formula & space group & case & theory & result \\
\hline
monoclinic BaAg2GeSe2S2 & C2 & - & r2SCAN+rVV10 and r2SCAN & hole–LO-phonon Fröhlich coupling αh 1.20; hole-polaron binding energy Eb 24 meV; polaron-renormalized hole effective mass 0.51 m_0; mean polar LO phonon energy 20 meV \\
monoclinic Ba4GaNbO8 & P21/c & - & r2SCAN meta-GGA & r2SCAN gap without SOC 3.66 eV \\
Sb/β-Ga2O3 (001) contact & - & - & r2SCAN meta-GGA & interface energy E_int 1.22 J/m² \\
tetragonal ScPt2Cd & P4/mmm & - & PBEsol+SOC & electronic density of states near the Fermi level (within about 0.2 eV) 0.270 states/eV per atom; Fermi velocity averaged over the Fermi surface 7.370 10⁵ m/s \\
monoclinic FeTi(PO4)2 & P21/m & - & r2SCAN+U & zz component of the Fe electric-field-gradient tensor in its principal axis system 11.0 ×10²¹ V/m²; Fe quadrupolar asymmetry parameter ηQ 0.04; zz component of the Ti electric-field-gradient tensor in its principal axis system 5.43 ×10²¹ V/m²; Ti quadrupolar asymmetry parameter ηQ 0.67; Ti quadrupolar coupling constant CQ (absolute value) 32.4 MHz; highest Ti NQR frequency 6.62 MHz \\
tetragonal K2ScH5 & P4/mmm & - & DFT (PBEsol) & directionally averaged hole effective mass (harmonic mean) 2.595 m_0; Hill shear modulus 9.02 GPa; VRH-averaged elastic modulus E 22.59 GPa; second-order elastic constant C11 29.35 GPa; second-order elastic constant C12 2.29 GPa \\
tetragonal VNiRuGa & I-4m2 & - & r2SCAN meta-GGA & Ni quadrupolar coupling constant CQ (absolute value) 10.8 MHz; highest Ni NQR frequency 5.42 MHz; zz component of the Ru electric-field-gradient tensor in its principal axis system -0.88 ×10²¹ V/m²; Ru quadrupolar asymmetry parameter ηQ 0.00; Ru quadrupolar coupling constant CQ (absolute value) 9.77 MHz; highest Ru NQR frequency 2.93 MHz \\
hexagonal NaCe3GeS7 & P63 & at 300 K & r2SCAN meta-GGA & phononic part of the thermal conductivity for heat flow along the crystallographic a axis 1.7 W/m·K; κph ∥ b 1.7 W/m·K; lattice thermal conductivity along [001] 2.4 W/m·K \\